Computed values

Q: What does DFT (r2SCAN) give for gamma-Si₃N₄?
A: The net magnetic moment is 0.00 μB/formula unit.